Calculated properties

We ran r2SCAN on Hf2MnFe in P4/mmm and found that its cell volume V (Z = 1) is 67.60 Å³ and its volume per atom is 16.90 Å³. We ran r2SCAN+rVV10 on ScI<sub>2</sub>Cl in C2/m, #12 and found that its unit-cell volume (16 atoms) is 567.7 Å³. When Heusler GaNi<sub>2</sub>Nb in Fm-3m, #225 is calculated with LDA, the conventional cell volume (16 atoms) is 200.9 Å³. When TiSrO<sub>3</sub> in Amm2, #38 is calculated with PBEsol, the unit cell volume is 118.4 Å³, the number of formula units Z is 2 and the volume per atom is 11.84 Å³.